First-principles data

r2SCAN meta-GGA predicts that monoclinic cobalt monosilicide (No. 12) has a field gradient Vzz (Co) of 1.15 ×10²¹ V/m², a field gradient's asymmetry (Co) of 0.70, a quadrupole coupling size (Co) of 11.7 MHz, a highest NQR line (Co) of 2.38 MHz, a field gradient Vzz (Si) of -2.71 ×10²¹ V/m² and a field gradient's asymmetry (Si) of 0.17.

r2SCAN meta-GGA gives MgHfZnSn (Pmmm) a field gradient Vzz (Sn) of 17.2 ×10²¹ V/m² and a field gradient's asymmetry (Sn) of 0.49.

r2SCAN meta-GGA predicts that orthorhombic Cu2ZnAl (No. 25) has a field gradient Vzz (Zn) of 0.36 ×10²¹ V/m², a field gradient's asymmetry (Zn) of 0.88, a quadrupole coupling size (Zn) of 1.07 MHz, a highest NQR line (Zn) of 0.289 MHz, a field gradient Vzz (Al) of 0.21 ×10²¹ V/m² and a field gradient's asymmetry (Al) of 0.54.

r2SCAN+rVV10 predicts that rhombohedral InSbSe2 (No. 166) has a field gradient Vzz (In) of -1.41 ×10²¹ V/m², a field gradient's asymmetry (In) of 0.00, a quadrupole coupling size (In) of 26.4 MHz, a highest NQR line (In) of 4.39 MHz, a field gradient Vzz (Sb) of -1.74 ×10²¹ V/m² and a field gradient's asymmetry (Sb) of 0.00.

r2SCAN meta-GGA predicts that tetragonal LaNiPdGa2 (No. 129) has a field gradient Vzz (La) of 2.76 ×10²¹ V/m², a field gradient's asymmetry (La) of 0.00, a quadrupole coupling size (La) of 13.8 MHz, a highest NQR line (La) of 2.95 MHz, a field gradient Vzz (Ni) of -1.52 ×10²¹ V/m² and a field gradient's asymmetry (Ni) of 0.00.

r2SCAN meta-GGA gives orthorhombic RhGa2Sn (No. 63) a field gradient Vzz (Sn) of 26.1 ×10²¹ V/m² and a field gradient's asymmetry (Sn) of 0.72.

r2SCAN meta-GGA predicts that orthorhombic La2CuSi (No. 38) has a field gradient Vzz (Cu) of 7.10 ×10²¹ V/m², a field gradient's asymmetry (Cu) of 0.55, a quadrupole coupling size (Cu) of 37.8 MHz, a highest NQR line (Cu) of 19.8 MHz, a field gradient Vzz (Si) of -1.21 ×10²¹ V/m² and a field gradient's asymmetry (Si) of 0.50.

r2SCAN+rVV10 predicts that trigonal PbBi4Te7 (No. 164) has a field gradient Vzz (Pb) of -0.40 ×10²¹ V/m² and a field gradient's asymmetry (Pb) of 0.00.

r2SCAN+rVV10 predicts that trigonal Rb2PbSnBi2 (No. 156) has a field gradient Vzz (Pb) of -21.3 ×10²¹ V/m², a field gradient's asymmetry (Pb) of 0.00, a field gradient Vzz (Sn) of -13.6 ×10²¹ V/m² and a field gradient's asymmetry (Sn) of 0.00.

r2SCAN meta-GGA gives CrMnAs (P4/nmm) a field gradient Vzz (Cr) of -1.81 ×10²¹ V/m², a field gradient's asymmetry (Cr) of 0.83, a quadrupole coupling size (Cr) of 6.58 MHz, a highest NQR line (Cr) of 3.64 MHz, a field gradient Vzz (Mn) of -3.51 ×10²¹ V/m² and a field gradient's asymmetry (Mn) of 0.34.

r2SCAN meta-GGA gives tetragonal BaCa2Zn3 (No. 123) a field gradient Vzz (Ba) of -8.52 ×10²¹ V/m², a field gradient's asymmetry (Ba) of 0.00, a quadrupole coupling size (Ba) of 48.6 MHz, a highest NQR line (Ba) of 24.3 MHz, a field gradient Vzz (Ca) of 1.39 ×10²¹ V/m² and a field gradient's asymmetry (Ca) of 0.00.

r2SCAN+rVV10 predicts that triclinic C15H19IN2O4S2 (No. 1) has a field gradient Vzz (I) of 4.74 ×10²¹ V/m², a field gradient's asymmetry (I) of 0.66, a quadrupole coupling size (I) of 78.8 MHz and a highest NQR line (I) of 22.1 MHz.

r2SCAN meta-GGA predicts that tetragonal La2Au3Al4Sn (No. 115) has a field gradient Vzz (La) of 6.55 ×10²¹ V/m², a field gradient's asymmetry (La) of 0.71, a quadrupole coupling size (La) of 32.6 MHz, a highest NQR line (La) of 6.62 MHz, a field gradient Vzz (Sn) of -19.5 ×10²¹ V/m² and a field gradient's asymmetry (Sn) of 0.00.

r2SCAN+rVV10 predicts that La6TeSe2S3 (C2/m) has a field gradient Vzz (Te) of -0.87 ×10²¹ V/m², a field gradient's asymmetry (Te) of 0.80, a field gradient Vzz (Se) of -0.68 ×10²¹ V/m² and a field gradient's asymmetry (Se) of 0.66.

r2SCAN+rVV10 gives monoclinic MnCrS4 (No. 10) a field gradient Vzz (Mn) of -0.43 ×10²¹ V/m², a field gradient's asymmetry (Mn) of 0.77, a quadrupole coupling size (Mn) of 3.39 MHz, a highest NQR line (Mn) of 0.932 MHz, a field gradient Vzz (Cr) of -0.34 ×10²¹ V/m² and a field gradient's asymmetry (Cr) of 0.58.

r2SCAN meta-GGA predicts that tetragonal YScRuPt (No. 99) has a field gradient Vzz (Ru) of 2.71 ×10²¹ V/m², a field gradient's asymmetry (Ru) of 0.00, a quadrupole coupling size (Ru) of 30.1 MHz and a highest NQR line (Ru) of 9.03 MHz.

r2SCAN+rVV10 gives trigonal CsGaHfCl6 (No. 163) a field gradient Vzz (Cl) of 5.65 ×10²¹ V/m², a field gradient's asymmetry (Cl) of 0.56, a quadrupole coupling size (Cl) of 11.2 MHz and a highest NQR line (Cl) of 5.87 MHz.

r2SCAN meta-GGA predicts that monoclinic AgCd3PS6 (No. 9) has a field gradient Vzz (Ag) of 6.86 ×10²¹ V/m², a field gradient's asymmetry (Ag) of 0.63, a field gradient Vzz (P) of -0.53 ×10²¹ V/m² and a field gradient's asymmetry (P) of 0.80.

r2SCAN meta-GGA predicts that tetragonal Co2FeGe (No. 123) has a field gradient Vzz (Co) of -4.05 ×10²¹ V/m², a field gradient's asymmetry (Co) of 0.00, a quadrupole coupling size (Co) of 41.1 MHz, a highest NQR line (Co) of 8.81 MHz, a field gradient Vzz (Fe) of 2.88 ×10²¹ V/m² and a field gradient's asymmetry (Fe) of 0.00.

r2SCAN+U gives tetragonal MgMnFeO4 (No. 91) a field gradient Vzz (Mg) of 1.33 ×10²¹ V/m², a field gradient's asymmetry (Mg) of 0.42, a quadrupole coupling size (Mg) of 6.40 MHz, a highest NQR line (Mg) of 1.86 MHz, a field gradient Vzz (Mn) of -3.82 ×10²¹ V/m² and a field gradient's asymmetry (Mn) of 0.12.

r2SCAN meta-GGA predicts that Hf2RhPt5 (Pbam) has a field gradient Vzz (Rh) of -3.99 ×10²¹ V/m² and a field gradient's asymmetry (Rh) of 0.27.

r2SCAN meta-GGA gives orthorhombic CrFeRu2 (No. 38) a field gradient Vzz (Cr) of 1.73 ×10²¹ V/m², a field gradient's asymmetry (Cr) of 0.59, a quadrupole coupling size (Cr) of 6.26 MHz, a highest NQR line (Cr) of 3.31 MHz, a field gradient Vzz (Fe) of 3.30 ×10²¹ V/m² and a field gradient's asymmetry (Fe) of 0.46.

r2SCAN+rVV10 gives BaAg2SeS (I4cm) a field gradient Vzz (Se) of 15.3 ×10²¹ V/m², a field gradient's asymmetry (Se) of 0.68, a field gradient Vzz (S) of -8.85 ×10²¹ V/m², a field gradient's asymmetry (S) of 0.00, a quadrupole coupling size (S) of 14.8 MHz and a highest NQR line (S) of 7.42 MHz.

r2SCAN meta-GGA predicts that orthorhombic lead uranate (No. 57) has a field gradient Vzz (Pb) of -14.6 ×10²¹ V/m², a field gradient's asymmetry (Pb) of 0.95, a field gradient Vzz (U) of 45.0 ×10²¹ V/m² and a field gradient's asymmetry (U) of 0.09.